{"compound": "NiRhPtGe", "space_group": "Fmmm, #69", "method": "r2SCAN meta-GGA", "4s-projected electron count per Ge site in the occupied bands": 1.4, "mean energy of the filled germanium 4s states measured from the Fermi level [eV]": -9.61, "4p-projected electron count per Ge site in the occupied bands": 2.7, "mean energy of the filled germanium 4p states measured from the Fermi level [eV]": -5.02}
{"compound": "HfNi4P2", "space_group": "P42/mnm", "method": "r2SCAN meta-GGA", "5d-projected electron count per Hf site in the occupied bands": 3.3, "mean energy of the filled hafnium 5d states measured from the Fermi level [eV]": -3.52, "3d-projected electron count per Ni site in the occupied bands": 8.8, "mean energy of the filled nickel 3d states measured from the Fermi level [eV]": -2.37, "3p-projected electron count per P site in the occupied bands": 3.8, "mean energy of the filled phosphorus 3p states measured from the Fermi level [eV]": -5.66}
{"compound": "Hf3Ir3GaGe2", "space_group": "P-62m, #189", "method": "r2SCAN meta-GGA", "4p-projected electron count per Ga site in the occupied bands": 2.5, "mean energy of the filled gallium 4p states measured from the Fermi level [eV]": -4.06, "4s-projected electron count per Ge site in the occupied bands": 1.2, "mean energy of the filled germanium 4s states measured from the Fermi level [eV]": -10.27, "4p-projected electron count per Ge site in the occupied bands": 3.0, "mean energy of the filled germanium 4p states measured from the Fermi level [eV]": -4.29}
{"compound": "Na2CoGeO4", "space_group": "Pc", "method": "r²SCAN+U", "3d-projected electron count per Co site in the occupied bands": 7.2, "Co 3d-band center vs. VBM (occupied states) [eV]": -2.47, "4s-projected electron count per Ge site in the occupied bands": 0.5, "Ge 4s-band center vs. VBM (occupied states) [eV]": -7.50, "4p-projected electron count per Ge site in the occupied bands": 1.0, "Ge 4p-band center vs. VBM (occupied states) [eV]": -4.56}
{"compound": "RhPd2Pt9", "space_group": "P4/mmm", "method": "r2SCAN meta-GGA", "4d-projected electron count per Rh site in the occupied bands": 8.1, "mean energy of the filled rhodium 4d states measured from the Fermi level [eV]": -2.78, "4d-projected electron count per Pd site in the occupied bands": 9.2, "mean energy of the filled palladium 4d states measured from the Fermi level [eV]": -2.83, "5d-projected electron count per Pt site in the occupied bands": 8.9, "mean energy of the filled platinum 5d states measured from the Fermi level [eV]": -3.39}
{"compound": "Sr3Ce2ZrN6", "space_group": "C2/m", "method": "r2SCAN meta-GGA", "2p-projected electron count per N site in the occupied bands": 4.2, "N 2p-band center vs. VBM (occupied states) [eV]": -1.35}
{"compound": "AgHgF3", "space_group": "R3c, #161", "method": "r2SCAN meta-GGA", "4d-projected electron count per Ag site in the occupied bands": 9.9, "Ag 4d-band center vs. VBM (occupied states) [eV]": -0.83, "5d-projected electron count per Hg site in the occupied bands": 9.9, "Hg 5d-band center vs. VBM (occupied states) [eV]": -4.84, "2p-projected electron count per F site in the occupied bands": 5.7, "F 2p-band center vs. VBM (occupied states) [eV]": -3.41}
{"compound": "SbO2F", "space_group": "Cc, #9", "method": "r2SCAN meta-GGA", "5s-projected electron count per Sb site in the occupied bands": 0.7, "Sb 5s-band center vs. VBM (occupied states) [eV]": -8.20, "5p-projected electron count per Sb site in the occupied bands": 1.0, "Sb 5p-band center vs. VBM (occupied states) [eV]": -4.75, "2p-projected electron count per O site in the occupied bands": 5.0, "O 2p-band center vs. VBM (occupied states) [eV]": -1.79}
{"compound": "C4H8B8N2", "space_group": "C2/c, #15", "method": "r²SCAN+rVV10", "2p-projected electron count per N site in the occupied bands": 3.4, "N 2p-band center vs. VBM (occupied states) [eV]": -1.28}
{"compound": "Hf2PdSi2", "space_group": "Immm", "method": "r2SCAN meta-GGA", "5d-projected electron count per Hf site in the occupied bands": 3.2, "mean energy of the filled hafnium 5d states measured from the Fermi level [eV]": -2.29, "4d-projected electron count per Pd site in the occupied bands": 9.2, "mean energy of the filled palladium 4d states measured from the Fermi level [eV]": -4.25, "3p-projected electron count per Si site in the occupied bands": 2.9, "mean energy of the filled silicon 3p states measured from the Fermi level [eV]": -3.84}
{"compound": "CaLa2Pd2", "space_group": "P4/mbm, #127", "method": "r2SCAN meta-GGA", "5d-projected electron count per La site in the occupied bands": 2.2, "mean energy of the filled lanthanum 5d states measured from the Fermi level [eV]": -1.90, "4f-projected electron count per La site in the occupied bands": 0.1, "mean energy of the filled lanthanum 4f states measured from the Fermi level [eV]": -2.03, "4d-projected electron count per Pd site in the occupied bands": 9.3, "mean energy of the filled palladium 4d states measured from the Fermi level [eV]": -3.31}
{"compound": "BaZnAm2S5", "space_group": "I4/mcm, #140", "method": "r2SCAN meta-GGA", "5p-projected electron count per Ba site in the occupied bands": 6.0, "mean energy of the filled barium 5p states measured from the Fermi level [eV]": -12.55, "3d-projected electron count per Zn site in the occupied bands": 10, "mean energy of the filled zinc 3d states measured from the Fermi level [eV]": -6.83, "6d-projected electron count per Am site in the occupied bands": 2.0, "5f-projected electron count per Am site in the occupied bands": 6.4}
{"compound": "Au3InGe", "space_group": "P21/m, #11", "method": "r2SCAN meta-GGA", "4s-projected electron count per Ge site in the occupied bands": 1.7, "mean energy of the filled germanium 4s states measured from the Fermi level [eV]": -8.39, "4p-projected electron count per Ge site in the occupied bands": 2.7, "mean energy of the filled germanium 4p states measured from the Fermi level [eV]": -3.79}
{"compound": "Ba3LaTi2O9", "space_group": "P-3m1, #164", "method": "r2SCAN meta-GGA", "5p-projected electron count per Ba site in the occupied bands": 5.9, "mean energy of the filled barium 5p states measured from the Fermi level [eV]": -10.78, "5d-projected electron count per La site in the occupied bands": 1.3, "mean energy of the filled lanthanum 5d states measured from the Fermi level [eV]": -2.54, "4f-projected electron count per La site in the occupied bands": 0.3, "mean energy of the filled lanthanum 4f states measured from the Fermi level [eV]": -1.49}
{"compound": "Mg16AuZn12", "space_group": "Cm, #8", "method": "r2SCAN meta-GGA", "5d-projected electron count per Au site in the occupied bands": 9.8, "mean energy of the filled gold 5d states measured from the Fermi level [eV]": -5.33, "3d-projected electron count per Zn site in the occupied bands": 10, "mean energy of the filled zinc 3d states measured from the Fermi level [eV]": -7.68}
{"compound": "Ba3Sn4Bi4", "space_group": "Immm, #71", "method": "r²SCAN+rVV10", "5p-projected electron count per Ba site in the occupied bands": 6.0, "mean energy of the filled barium 5p states measured from the Fermi level [eV]": -14.53, "5s-projected electron count per Sn site in the occupied bands": 1.7, "mean energy of the filled tin 5s states measured from the Fermi level [eV]": -6.92, "5p-projected electron count per Sn site in the occupied bands": 2.8, "mean energy of the filled tin 5p states measured from the Fermi level [eV]": -2.75}
{"compound": "SnBi2", "space_group": "C2/m, #12", "method": "r²SCAN+rVV10", "5s-projected electron count per Sn site in the occupied bands": 1.6, "mean energy of the filled tin 5s states measured from the Fermi level [eV]": -6.86, "5p-projected electron count per Sn site in the occupied bands": 2.4, "mean energy of the filled tin 5p states measured from the Fermi level [eV]": -2.90, "6s-projected electron count per Bi site in the occupied bands": 1.8, "mean energy of the filled bismuth 6s states measured from the Fermi level [eV]": -10.85}
{"compound": "Au6GaAl2", "space_group": "C2/c", "method": "r2SCAN meta-GGA", "5d-projected electron count per Au site in the occupied bands": 9.6, "mean energy of the filled gold 5d states measured from the Fermi level [eV]": -5.01, "4s-projected electron count per Ga site in the occupied bands": 1.4, "mean energy of the filled gallium 4s states measured from the Fermi level [eV]": -6.55, "4p-projected electron count per Ga site in the occupied bands": 2.3, "mean energy of the filled gallium 4p states measured from the Fermi level [eV]": -4.15}
{"compound": "CoAsS", "space_group": "P213, #198", "method": "r2SCAN meta-GGA", "3p-projected electron count per S site in the occupied bands": 4.4, "S 3p-band center vs. VBM (occupied states) [eV]": -4.19}
{"compound": "Mn2CrGa", "space_group": "P4/mmm, #123", "method": "r2SCAN meta-GGA", "3d-projected electron count per Mn site in the occupied bands": 5.6, "mean energy of the filled manganese 3d states measured from the Fermi level [eV]": -3.45, "3d-projected electron count per Cr site in the occupied bands": 5.0, "mean energy of the filled chromium 3d states measured from the Fermi level [eV]": -2.65, "4s-projected electron count per Ga site in the occupied bands": 1.3, "mean energy of the filled gallium 4s states measured from the Fermi level [eV]": -7.22}
{"compound": "LaAg2Sn2", "space_group": "P4/nmm, #129", "method": "r2SCAN meta-GGA", "5s-projected electron count per Sn site in the occupied bands": 1.5, "mean energy of the filled tin 5s states measured from the Fermi level [eV]": -7.48, "5p-projected electron count per Sn site in the occupied bands": 3.0, "mean energy of the filled tin 5p states measured from the Fermi level [eV]": -2.70}
{"compound": "CsAuSeS2", "space_group": "C2/c", "method": "r²SCAN+rVV10", "3p-projected electron count per S site in the occupied bands": 4.6, "S 3p-band center vs. VBM (occupied states) [eV]": -2.83}
{"compound": "Sc2NiCu", "space_group": "P4/mmm, #123", "method": "r2SCAN meta-GGA", "3d-projected electron count per Sc site in the occupied bands": 2.0, "mean energy of the filled scandium 3d states measured from the Fermi level [eV]": -2.06, "3d-projected electron count per Ni site in the occupied bands": 8.9, "mean energy of the filled nickel 3d states measured from the Fermi level [eV]": -2.12, "3d-projected electron count per Cu site in the occupied bands": 9.7, "mean energy of the filled copper 3d states measured from the Fermi level [eV]": -3.34}
{"compound": "C11H14ClN3O", "space_group": "P21, #4", "method": "r²SCAN+rVV10", "2p-projected electron count per N site in the occupied bands": 3.8, "N 2p-band center vs. VBM (occupied states) [eV]": -6.90, "3p-projected electron count per Cl site in the occupied bands": 5.7, "Cl 3p-band center vs. VBM (occupied states) [eV]": -1.58}